First-principles data

Task: estimate the r2SCAN result for Ho<sub>2</sub>Te<sub>4</sub>O<sub>11</sub> in C2/c.
Answer: vibrational entropy (50 K) 36 J/(mol K), vibrational entropy (100 K) 116 J/(mol K), vibrational entropy (200 K) 269 J/(mol K), vibrational entropy (298 K) 391 J/(mol K), vibrational entropy (600 K) 649 J/(mol K) and vibrational entropy (1000 K) 857 J/(mol K)

Q: What does r2SCAN+rVV10 give for SrSnS2 in P21/c?
A: The vibrational entropy (50 K) is 19.6 J/(mol K), the vibrational entropy (100 K) is 54.0 J/(mol K), the vibrational entropy (200 K) is 108.0 J/(mol K), the vibrational entropy (298 K) is 144.8 J/(mol K), the vibrational entropy (600 K) is 212.4 J/(mol K) and the vibrational entropy (1000 K) is 262.8 J/(mol K).

Task: estimate the r2SCAN result for TbOCl in P4/nmm.
Answer: vibrational entropy (50 K) 7.8 J/(mol K), vibrational entropy (100 K) 26.1 J/(mol K), vibrational entropy (200 K) 58.5 J/(mol K), vibrational entropy (298 K) 82.5 J/(mol K), vibrational entropy (600 K) 130.5 J/(mol K) and vibrational entropy (1000 K) 168.0 J/(mol K)

Q: What does r2SCAN give for low-temperature covellite (CuS)?
A: The vibrational entropy (50 K) is 9.0 J/(mol K), the vibrational entropy (100 K) is 23.4 J/(mol K), the vibrational entropy (200 K) is 47.4 J/(mol K), the vibrational entropy (298 K) is 64.8 J/(mol K), the vibrational entropy (600 K) is 97.8 J/(mol K) and the vibrational entropy (1000 K) is 122.8 J/(mol K).
As measured, CuS (covellite, P63/mmc) has a standard entropy of 66.5 J/(mol K) (298.15 K).

Q: What does r2SCAN give for ThRb<sub>2</sub>Si<sub>3</sub>O<sub>9</sub> in P6<sub>3</sub>/m?
A: The vibrational entropy (50 K) is 51 J/(mol K), the vibrational entropy (100 K) is 126 J/(mol K), the vibrational entropy (200 K) is 249 J/(mol K), the vibrational entropy (298 K) is 344 J/(mol K), the vibrational entropy (600 K) is 555 J/(mol K) and the vibrational entropy (1000 K) is 730 J/(mol K).

Q: What does r2SCAN give for the nickel phosphide Ni<sub>3</sub>P in Cmcm?
A: The vibrational entropy (50 K) is 5.2 J/(mol K), the vibrational entropy (100 K) is 25.6 J/(mol K), the vibrational entropy (200 K) is 69.2 J/(mol K), the vibrational entropy (298 K) is 102.4 J/(mol K), the vibrational entropy (600 K) is 167.6 J/(mol K) and the vibrational entropy (1000 K) is 217.6 J/(mol K).
As measured, Ni3P (I-4) has a standard entropy of 106.3 J/(mol K) (298 K).

Task: estimate the r2SCAN result for FePSe in P21/c.
Answer: vibrational entropy (50 K) 1.8 J/(mol K), vibrational entropy (100 K) 11.7 J/(mol K), vibrational entropy (200 K) 39.9 J/(mol K), vibrational entropy (298 K) 63.9 J/(mol K), vibrational entropy (600 K) 111.9 J/(mol K) and vibrational entropy (1000 K) 149.4 J/(mol K)

Task: estimate the r2SCAN result for SiO<sub>2</sub> in I-43m.
Answer: vibrational entropy (50 K) 3.6 J/(mol K), vibrational entropy (100 K) 11.1 J/(mol K), vibrational entropy (200 K) 27.9 J/(mol K), vibrational entropy (298 K) 43.2 J/(mol K), vibrational entropy (600 K) 80.7 J/(mol K) and vibrational entropy (1000 K) 114.6 J/(mol K)
As measured, SiO2 (α) has a standard entropy of 41.8 J/(mol K) (298.15 K).

Task: estimate the r2SCAN result for CaFe2O4-type Y<sub>2</sub>SrO<sub>4</sub>.
Answer: vibrational entropy (50 K) 9.1 J/(mol K), vibrational entropy (100 K) 38.5 J/(mol K), vibrational entropy (200 K) 104.3 J/(mol K), vibrational entropy (298 K) 158.2 J/(mol K), vibrational entropy (600 K) 268.8 J/(mol K) and vibrational entropy (1000 K) 354.9 J/(mol K)

Task: estimate the r2SCAN+U result for IrCoAsO<sub>6</sub> in P-31c.
Answer: vibrational entropy (50 K) 8.1 J/(mol K), vibrational entropy (100 K) 34.2 J/(mol K), vibrational entropy (200 K) 96.3 J/(mol K), vibrational entropy (298 K) 153.9 J/(mol K), vibrational entropy (600 K) 285.3 J/(mol K) and vibrational entropy (1000 K) 393.3 J/(mol K)

Task: estimate the r2SCAN+rVV10 result for the calcium manganese antimonide CaMn<sub>2</sub>Sb<sub>2</sub> in P-3m1.
Answer: vibrational entropy (50 K) 24.5 J/(mol K), vibrational entropy (100 K) 71.5 J/(mol K), vibrational entropy (200 K) 143.5 J/(mol K), vibrational entropy (298 K) 190.0 J/(mol K), vibrational entropy (600 K) 275.5 J/(mol K) and vibrational entropy (1000 K) 338.5 J/(mol K)

Task: estimate the r2SCAN result for the calcium bismuth vanadium oxide Ca<sub>2</sub>BiVO<sub>6</sub> in Cmc2<sub>1</sub>.
Answer: vibrational entropy (50 K) 19 J/(mol K), vibrational entropy (100 K) 62 J/(mol K), vibrational entropy (200 K) 150 J/(mol K), vibrational entropy (298 K) 221 J/(mol K), vibrational entropy (600 K) 373 J/(mol K) and vibrational entropy (1000 K) 494 J/(mol K)

Q: What does r2SCAN+rVV10 give for the platinum telluride Pt<sub>2</sub>Te<sub>3</sub> in R-3m?
A: The vibrational entropy (50 K) is 26.5 J/(mol K), the vibrational entropy (100 K) is 77.5 J/(mol K), the vibrational entropy (200 K) is 151.5 J/(mol K), the vibrational entropy (298 K) is 199.0 J/(mol K), the vibrational entropy (600 K) is 284.5 J/(mol K) and the vibrational entropy (1000 K) is 348.0 J/(mol K).

Task: estimate the r2SCAN result for the bismuth rhodium selenide BiRhSe in P2<sub>1</sub>3.
Answer: vibrational entropy (50 K) 10.8 J/(mol K), vibrational entropy (100 K) 36.6 J/(mol K), vibrational entropy (200 K) 78.3 J/(mol K), vibrational entropy (298 K) 106.2 J/(mol K), vibrational entropy (600 K) 157.2 J/(mol K) and vibrational entropy (1000 K) 195.0 J/(mol K)

Task: estimate the r2SCAN+rVV10 result for BaSbSe<sub>2</sub>F in P-1.
Answer: vibrational entropy (50 K) 34.0 J/(mol K), vibrational entropy (100 K) 83.5 J/(mol K), vibrational entropy (200 K) 154.5 J/(mol K), vibrational entropy (298 K) 201.0 J/(mol K), vibrational entropy (600 K) 286.5 J/(mol K) and vibrational entropy (1000 K) 349.5 J/(mol K)

Task: estimate the r2SCAN+rVV10 result for defect chalcopyrite In<sub>2</sub>CdTe<sub>4</sub>.
Answer: vibrational entropy (50 K) 69.3 J/(mol K), vibrational entropy (100 K) 150.5 J/(mol K), vibrational entropy (200 K) 258.3 J/(mol K), vibrational entropy (298 K) 324.8 J/(mol K), vibrational entropy (600 K) 445.2 J/(mol K) and vibrational entropy (1000 K) 534.1 J/(mol K)

Task: estimate the r2SCAN result for ordered Ga<sub>0.75</sub>Al<sub>0.25</sub>P in P-43m.
Answer: vibrational entropy (50 K) 3.4 J/(mol K), vibrational entropy (100 K) 12.8 J/(mol K), vibrational entropy (200 K) 32.6 J/(mol K), vibrational entropy (298 K) 48.4 J/(mol K), vibrational entropy (600 K) 80.4 J/(mol K) and vibrational entropy (1000 K) 105.4 J/(mol K)

Task: estimate the r2SCAN result for delafossite GaCuO<sub>2</sub>.
Answer: vibrational entropy (50 K) 6.0 J/(mol K), vibrational entropy (100 K) 22.0 J/(mol K), vibrational entropy (200 K) 54.0 J/(mol K), vibrational entropy (298 K) 81.6 J/(mol K), vibrational entropy (600 K) 141.6 J/(mol K) and vibrational entropy (1000 K) 190.4 J/(mol K)
Experimentally, it has a standard entropy of 83.3 J/(mol K) (298 K).

Task: estimate the r2SCAN result for Sc2Zr3Fe2 in C2/m.
Answer: vibrational entropy (50 K) 21.0 J/(mol K), vibrational entropy (100 K) 79.1 J/(mol K), vibrational entropy (200 K) 175.0 J/(mol K), vibrational entropy (298 K) 240.1 J/(mol K), vibrational entropy (600 K) 358.4 J/(mol K) and vibrational entropy (1000 K) 447.3 J/(mol K)

Q: What does r2SCAN give for YPdIn intermetallic in P-62m?
A: The vibrational entropy (50 K) is 17.4 J/(mol K), the vibrational entropy (100 K) is 50.7 J/(mol K), the vibrational entropy (200 K) is 96.3 J/(mol K), the vibrational entropy (298 K) is 125.1 J/(mol K), the vibrational entropy (600 K) is 176.4 J/(mol K) and the vibrational entropy (1000 K) is 214.5 J/(mol K).

Q: What does r2SCAN give for AuIn5S8 in F-43m?
A: The vibrational entropy (50 K) is 77 J/(mol K), the vibrational entropy (100 K) is 182 J/(mol K), the vibrational entropy (200 K) is 358 J/(mol K), the vibrational entropy (298 K) is 482 J/(mol K), the vibrational entropy (600 K) is 715 J/(mol K) and the vibrational entropy (1000 K) is 892 J/(mol K).

Q: What does r2SCAN give for Cu2PO4 in P-1?
A: The vibrational entropy (50 K) is 15.4 J/(mol K), the vibrational entropy (100 K) is 44.8 J/(mol K), the vibrational entropy (200 K) is 99.4 J/(mol K), the vibrational entropy (298 K) is 144.2 J/(mol K), the vibrational entropy (600 K) is 242.2 J/(mol K) and the vibrational entropy (1000 K) is 324.1 J/(mol K).

Q: What does r2SCAN give for Ca2BN2F in Pnma?
A: The vibrational entropy (50 K) is 4.8 J/(mol K), the vibrational entropy (100 K) is 25.2 J/(mol K), the vibrational entropy (200 K) is 75.0 J/(mol K), the vibrational entropy (298 K) is 116.4 J/(mol K), the vibrational entropy (600 K) is 203.4 J/(mol K) and the vibrational entropy (1000 K) is 274.2 J/(mol K).

Task: estimate the r2SCAN result for VCa<sub>2</sub>O<sub>4</sub>Cl in Pbcm.
Answer: vibrational entropy (50 K) 11.2 J/(mol K), vibrational entropy (100 K) 48.0 J/(mol K), vibrational entropy (200 K) 123.2 J/(mol K), vibrational entropy (298 K) 181.6 J/(mol K), vibrational entropy (600 K) 302.4 J/(mol K) and vibrational entropy (1000 K) 399.2 J/(mol K)